CuZn6Ga2 (Immm, no. 71) by r²SCAN → maximum ρλ over the transport axes 10.3 ×10⁻¹⁶ Ω m²
Y2MgPt2 (P4/mbm, no. 127) by r²SCAN → maximum ρλ over the transport axes 17.8 ×10⁻¹⁶ Ω m²
ZrInGa2 (P4/mmm) by r²SCAN → maximum ρλ over the transport axes 12.0 ×10⁻¹⁶ Ω m²
Sc5Sb2P (Pnma, no. 62) by r²SCAN → maximum ρλ over the transport axes 52.1 ×10⁻¹⁶ Ω m²
YbP5 (P2_1/m, no. 11) by r²SCAN → maximum ρλ over the transport axes 107 ×10⁻¹⁶ Ω m²
CaYPd2In4 (Amm2, no. 38) by r²SCAN → maximum ρλ over the transport axes 20.0 ×10⁻¹⁶ Ω m²
Sr4Pd2Ga3 (C2/m) by r²SCAN → maximum ρλ over the transport axes 41.1 ×10⁻¹⁶ Ω m²
CaZn3Al2 (Cmcm, no. 63) by r²SCAN → maximum ρλ over the transport axes 48.4 ×10⁻¹⁶ Ω m²
niobium carbide (NbC) (P6_3/mmc, no. 194) by r²SCAN → maximum ρλ over the transport axes 16.0 ×10⁻¹⁶ Ω m²
Zr2Ag (Cmcm, no. 63) by r²SCAN → maximum ρλ over the transport axes 16.3 ×10⁻¹⁶ Ω m²
Ca2MgAu2 (C2/m, no. 12) by r²SCAN → maximum ρλ over the transport axes 20.2 ×10⁻¹⁶ Ω m²
GdPdP (P6_3/mmc, no. 194) by r²SCAN → maximum ρλ over the transport axes 42.8 ×10⁻¹⁶ Ω m², current spin polarization 44 %
TiVMoRh (P4mm) by r²SCAN → maximum ρλ over the transport axes 29.0 ×10⁻¹⁶ Ω m²
ZrGa (Cmcm, no. 63) by r²SCAN → maximum ρλ over the transport axes 32.0 ×10⁻¹⁶ Ω m²
SrCaAgZn (Amm2) by r²SCAN → maximum ρλ over the transport axes 24.3 ×10⁻¹⁶ Ω m²
Sc6AsP3 (P2_1/m, no. 11) by r²SCAN → maximum ρλ over the transport axes 63.4 ×10⁻¹⁶ Ω m²